DFT results

Calculations on Ag₂GeF₇ in C2/c with r²SCAN + SOC yield an orbital moments (spins along [1 0 −0.78], Ag) of 0.030 μB and an orbital moments (spins along b, Ag) of 0.094 μB.

Calculations on SrAg₂MnS₄ in I-42m with r²SCAN + SOC yield an orbital moments (spins along c, Ag) of 0.026 μB, an orbital moments (spins along c, S) of -0.003 μB, an orbital moments (spins along a, Ag) of 0.009 μB and an orbital moments (spins along a, S) of 0.000 μB.

With r²SCAN + SOC, we obtain for GeVF4 in Pmn21 an orbital moments (spins along a, V) of -0.030 μB and an orbital moments (spins along c, V) of -0.030 μB.

With r²SCAN + SOC, we obtain for CrMnCuAu in I-4m2 an orbital moments (spins along c, Cr) of -0.032 μB.

With r²SCAN + SOC, we obtain for TiVSn₄ in I4/mcm an orbital moments (spins along c, V) of -0.030 μB, an orbital moments (spins along a, Ti) of -0.024 μB and an orbital moments (spins along a, V) of -0.026 μB.

With r²SCAN + SOC, we obtain for Y₂MgCo in P4/mmm an orbital moments (spins along c, Co) of 0.055 μB and an orbital moments (spins along a, Co) of 0.057 μB.

With r²SCAN + SOC, we obtain for TiCoPdSn in I-4m2 an orbital moments (spins along c, Ti) of -0.006 μB, an orbital moments (spins along c, Co) of 0.057 μB, an orbital moments (spins along c, Pd) of 0.009 μB, an orbital moments (spins along a, Ti) of -0.006 μB, an orbital moments (spins along a, Co) of 0.054 μB and an orbital moments (spins along a, Pd) of 0.001 μB.

Calculations on CaCu5-type YNi₅ with r²SCAN + SOC yield an orbital moments (spins along c, Y) of -0.003 μB.

With r²SCAN + SOC, we obtain for CoNi2InN in P4/mmm an orbital moments (spins along c, Co) of 0.056 μB, an orbital moments (spins along c, Ni) of -0.006 μB, an orbital moments (spins along c, N) of 0.001 μB, an orbital moments (spins along a, Ni) of -0.001 μB and an orbital moments (spins along a, N) of 0.004 μB.

With r²SCAN + SOC, we obtain for Y₂TiAl₃ in R-3m an orbital moments (spins along a, Ti) of -0.008 μB.

Calculations on CrRh₄AuGa₂ in P4/mmm with r²SCAN + SOC yield an orbital moments (spins along c, Rh) of 0.009 μB and an orbital moments (spins along a, Rh) of 0.011 μB.

With r²SCAN + SOC, we obtain for Mg₆MnVO₈ in P4/mmm an orbital moments (spins along [110], V) of -0.024 μB and an orbital moments (spins along c, V) of -0.022 μB.

Calculations on SrCo₄B₄ in P4₂/n with r²SCAN + SOC yield an orbital moments (spins along c, Co) of 0.014 μB.

Calculations on Cr2MoO6 in P42/mnm with r²SCAN + SOC yield an orbital moments (spins along c, Cr) of -0.027 μB and an orbital moments (spins along a, Cr) of -0.026 μB.

Calculations on Fe₅CoRh₂ in I4/mmm with r²SCAN + SOC yield an orbital moments (spins along c, Co) of 0.065 μB.

Calculations on Fe₄Pt₅Cu in P4/mmm with r²SCAN + SOC yield an orbital moments (spins along c, Cu) of -0.001 μB.